First-principles data

Crystal & Symmetry & Method & Result \\
\hline
BaCa$_2$Se$_3$ & P-3m1, #164 & r²SCAN+rVV10 & occupation n_5p per Ba atom 6.0; barium 5p band centre (filled states only, valence band top at zero) -12.16 eV; occupation n_4p per Se atom 5.4; selenium 4p band centre (filled states only, valence band top at zero) -1.34 eV \\
La4SnSbTe2 & P2/m & r²SCAN+rVV10 & occupation n_5s per Te atom 1.6; centroid of the occupied Te 5s PDOS (E$_F$ = 0) -11.92 eV; occupation n_5p per Te atom 4.5; centroid of the occupied Te 5p PDOS (E$_F$ = 0) -3.68 eV \\
LaCeTi$_2$O$_6$ & Pmn2$_1$, #31 & r²SCAN+U & occupation n_5d per La atom 1.2; lanthanum 5d band centre (filled states only, valence band top at zero) -5.52 eV; occupation n_4f per La atom 0.2; lanthanum 4f band centre (filled states only, valence band top at zero) -4.37 eV; occupation n_5d per Ce atom 1.2; cerium 5d band centre (filled states only, valence band top at zero) -5.51 eV \\
TaFeIrGa & F-43m, #216 & r²SCAN & occupation n_4s per Ga atom 1.1; centroid of the occupied Ga 4s PDOS (E$_F$ = 0) -8.09 eV; occupation n_4p per Ga atom 2.6; centroid of the occupied Ga 4p PDOS (E$_F$ = 0) -4.25 eV \\
YNiRhSi2 & I-4m2 & r²SCAN & occupation n_4d per Y atom 2.2; centroid of the occupied Y 4d PDOS (E$_F$ = 0) -2.95 eV; occupation n_3d per Ni atom 8.8; centroid of the occupied Ni 3d PDOS (E$_F$ = 0) -2.54 eV; occupation n_4d per Rh atom 8.4; centroid of the occupied Rh 4d PDOS (E$_F$ = 0) -3.53 eV \\
HfNbGa & P4/nmm & r²SCAN & occupation n_4p per Ga atom 2.4; centroid of the occupied Ga 4p PDOS (E$_F$ = 0) -2.31 eV \\
pyrochlore Gd$_2$Ru$_2$O$_7$ & - & r²SCAN & occupation n_2p per O atom 4.9; oxygen 2p band centre (filled states only, valence band top at zero) -4.27 eV \\
La$_3$Ni$_2$Cu$_4$ & C2/m, #12 & r²SCAN & occupation n_5d per La atom 2.3; centroid of the occupied La 5d PDOS (E$_F$ = 0) -2.34 eV; occupation n_4f per La atom 0.2; centroid of the occupied La 4f PDOS (E$_F$ = 0) -1.88 eV; occupation n_3d per Ni atom 8.9; centroid of the occupied Ni 3d PDOS (E$_F$ = 0) -1.57 eV \\
AuSn$_4$Sb$_2$ & C2/m, #12 & r²SCAN+rVV10 & occupation n_5d per Au atom 9.6; centroid of the occupied Au 5d PDOS (E$_F$ = 0) -5.19 eV; occupation n_5s per Sn atom 1.6; centroid of the occupied Sn 5s PDOS (E$_F$ = 0) -7.04 eV; occupation n_5p per Sn atom 2.4; centroid of the occupied Sn 5p PDOS (E$_F$ = 0) -3.25 eV \\
C$_7$H$_{10}$Cl$_2$F$_6$N$_3$O$_4$P$_3$ & P2$_1$, #4 & r²SCAN+rVV10 & occupation n_2p per C atom 2.4; carbon 2p band centre (filled states only, valence band top at zero) -5.55 eV; occupation n_1s per H atom 0.7; hydrogen 1s band centre (filled states only, valence band top at zero) -4.74 eV; occupation n_3p per P atom 1.4; phosphorus 3p band centre (filled states only, valence band top at zero) -5.71 eV \\
Zr$_4$InC$_3$ & P6$_3$/mmc, #194 & r²SCAN & occupation n_4d per Zr atom 2.8; occupation n_5s per In atom 1.2; centroid of the occupied In 5s PDOS (E$_F$ = 0) -5.20 eV; occupation n_5p per In atom 2.2; centroid of the occupied In 5p PDOS (E$_F$ = 0) -2.19 eV; occupation n_2p per C atom 3.3 \\
Y$_2$Pd$_3$Zn & P6$_3$/mmc, #194 & r²SCAN & occupation n_4d per Y atom 2.1; centroid of the occupied Y 4d PDOS (E$_F$ = 0) -2.50 eV; occupation n_4d per Pd atom 9.3; centroid of the occupied Pd 4d PDOS (E$_F$ = 0) -3.45 eV; occupation n_3d per Zn atom 10; centroid of the occupied Zn 3d PDOS (E$_F$ = 0) -7.42 eV \\
Cs$_3$Ce$_3$ThTe$_8$ & R-3m, #166 & r²SCAN+rVV10 & occupation n_5p per Cs atom 6.0; cesium 5p band centre (filled states only, valence band top at zero) -9.06 eV; occupation n_5d per Ce atom 1.8; occupation n_4f per Ce atom 1.2; cerium 4f band centre (filled states only, valence band top at zero) -0.16 eV; occupation n_6d per Th atom 2.4 \\
FrRb$_5$F$_6$ & C2/m, #12 & r²SCAN & occupation n_4p per Rb atom 6.0; rubidium 4p band centre (filled states only, valence band top at zero) -7.63 eV; occupation n_2p per F atom 5.8; fluorine 2p band centre (filled states only, valence band top at zero) -0.48 eV \\
ordered In$_{0.5}$Al$_{0.5}$S & C2/m, #12 & r²SCAN+rVV10 & occupation n_5s per In atom 1.8; indium 5s band centre (filled states only, valence band top at zero) -3.19 eV; occupation n_5p per In atom 1.0; occupation n_3p per Al atom 1.6; occupation n_3p per S atom 4.7; sulfur 3p band centre (filled states only, valence band top at zero) -3.17 eV \\
Ca(AsF$_6$)$_2$ & I-42d, #122 & r²SCAN & occupation n_4s per As atom 0.6; arsenic 4s band centre (filled states only, valence band top at zero) -8.29 eV; occupation n_4p per As atom 0.9; arsenic 4p band centre (filled states only, valence band top at zero) -4.51 eV; occupation n_2p per F atom 5.6; fluorine 2p band centre (filled states only, valence band top at zero) -1.68 eV \\
CaLaNi$_2$P$_2$ & P-3m1, #164 & r²SCAN & occupation n_5d per La atom 2.2; occupation n_4f per La atom 0.2; centroid of the occupied La 4f PDOS (E$_F$ = 0) -1.84 eV; occupation n_3d per Ni atom 8.9; centroid of the occupied Ni 3d PDOS (E$_F$ = 0) -1.77 eV; occupation n_3p per P atom 4.2 \\
6H-perovskite Ba$_3$CaSb$_2$O$_9$ & - & r²SCAN & occupation n_2p per O atom 5.2; oxygen 2p band centre (filled states only, valence band top at zero) -1.56 eV \\
ScCoGe & P-62m, #189 & r²SCAN & occupation n_3d per Sc atom 1.9; centroid of the occupied Sc 3d PDOS (E$_F$ = 0) -2.06 eV; occupation n_3d per Co atom 7.8; centroid of the occupied Co 3d PDOS (E$_F$ = 0) -2.15 eV; occupation n_4s per Ge atom 1.4; centroid of the occupied Ge 4s PDOS (E$_F$ = 0) -9.12 eV \\
rhombohedral Sb2Se3 & R-3m & r²SCAN+rVV10 & occupation n_5s per Sb atom 1.9; antimony 5s band centre (filled states only, valence band top at zero) -8.81 eV; occupation n_5p per Sb atom 2.5; occupation n_4p per Se atom 4.4; selenium 4p band centre (filled states only, valence band top at zero) -3.19 eV \\
Ca$_2$ZnGe$_3$ & Pmm2, #25 & r²SCAN & occupation n_3d per Zn atom 9.9; centroid of the occupied Zn 3d PDOS (E$_F$ = 0) -8.05 eV; occupation n_4s per Ge atom 1.5; centroid of the occupied Ge 4s PDOS (E$_F$ = 0) -9.18 eV; occupation n_4p per Ge atom 3.5; centroid of the occupied Ge 4p PDOS (E$_F$ = 0) -3.24 eV \\
ThNi2Si2 & I4/mmm & r²SCAN & occupation n_3p per Si atom 2.9; centroid of the occupied Si 3p PDOS (E$_F$ = 0) -3.48 eV \\
LaAu$_2$InGa & P4/nmm, #129 & r²SCAN & occupation n_5d per La atom 2.1; centroid of the occupied La 5d PDOS (E$_F$ = 0) -2.21 eV; occupation n_4f per La atom 0.1; centroid of the occupied La 4f PDOS (E$_F$ = 0) -1.67 eV; occupation n_5d per Au atom 9.5; centroid of the occupied Au 5d PDOS (E$_F$ = 0) -4.99 eV \\
V$_4$CuGaC$_2$ & P-6m2, #187 & r²SCAN & occupation n_3d per V atom 3.9; centroid of the occupied V 3d PDOS (E$_F$ = 0) -2.61 eV; occupation n_3d per Cu atom 9.7; centroid of the occupied Cu 3d PDOS (E$_F$ = 0) -3.07 eV; occupation n_4s per Ga atom 1.1; centroid of the occupied Ga 4s PDOS (E$_F$ = 0) -6.64 eV \\